{"formula": "V2O5", "sg": "Cc", "xc": "r2SCAN + SOC", "intrinsic thermopower at 900 K [μV K⁻¹]": -358}